Calculations on MgSnO2(OH)2 (space group C2/m) with r2SCAN meta-GGA yield a volume of the unit cell of 160.6 Å³, a number of formula units Z of 2 and a volume per atom of 10.04 Å³. With r²SCAN+U, we obtain for NaNi3O5 (space group P21/m, #11) a volume of the unit cell of 171.5 Å³ and a number of atoms in the cell of 18. Calculations on ScGa2AlO6 (space group Cm) with MACE-MPA-0 (machine-learned potential) yield a volume of the unit cell of 222.4 Å³ and a number of formula units Z of 2. With SevenNet-l3i5 (machine-learned potential), we obtain for MgTc4O8 (space group R-3m, #166) a volume of the unit cell (hexagonal axes) of 458.1 Å³, a number of atoms in the cell of 39 and a volume per atom of 11.75 Å³. Calculations on TiMoCo6 (space group P4/mmm, #123) with DFT (PBE) yield a volume of the unit cell of 91.40 Å³, a number of atoms in the cell of 8 and a volume per atom of 11.42 Å³. With N12, we obtain for YPt2Zn (space group P4/mmm, #123) a volume of the unit cell of 68.94 Å³ and a number of atoms in the cell of 4. With optB86b-vdW, we obtain for 1T-TaS2 (space group P-3m1) a volume of the unit cell of 57.51 Å³ and a number of atoms in the cell of 3. With PET-OMat-S (machine-learned potential), we obtain for PtIr3Sn4 (space group R3, #146) a volume of the unit cell (hexagonal axes) of 448.9 Å³, a number of atoms in the cell of 24 and a volume per atom of 18.70 Å³. Calculations on HfTi2Se6 (space group P-31m, #162) with BEEF-vdW yield a volume of the unit cell of 227.0 Å³, a number of atoms in the cell of 9 and a volume per atom of 25.23 Å³. Calculations on TiOF (space group P41212, #92) with r2SCAN meta-GGA yield a volume of the unit cell (12 atoms) of 137.5 Å³ and a volume per atom of 11.46 Å³. With r2SCAN meta-GGA, we obtain for Pr6Ni2N (space group P21/c) a volume of the unit cell (Z = 2) of 473.2 Å³ and a volume per atom of 26.29 Å³. Calculations on Sc2SbSe (space group P-6m2) with DFT-LDA yield a volume of the unit cell (4 atoms) of 87.51 Å³.